{"compound": "Hf2NbAg", "space_group": "No. 123", "method": "PET-MAD-S 1.6 (machine-learned potential)", "remark": "without LO-TO splitting", "highest Γ-point phonon frequency [cm-1]": 205}
{"compound": "Pd2Ga3", "space_group": "No. 164", "method": "HISS", "remark": "without LO-TO splitting", "highest Γ-point phonon frequency [cm-1]": 218}
{"compound": "InAlAsBi", "space_group": "P2221", "system": "on the lattice of InAlAsSb", "method": "r2SCAN", "remark": "without LO-TO splitting", "highest Γ-point phonon frequency [cm-1]": 337}
{"compound": "FeAl2Se3S", "space_group": "No. 1", "method": "r2SCAN", "remark": "without LO-TO splitting", "highest Γ-point phonon frequency [cm-1]": 413}